Simulation summary

| crystal | space group | functional | lowest optical phonon frequency at Γ (imaginary shown as negative) [cm-1] |
|---|---|---|---|
| CaNi2LiZn2 | P-3m1 | r²SCAN | 65.55 |
| BaHfIrAl | F-43m | PET-MAD-S 1.6 (machine-learned potential) | 88.45 |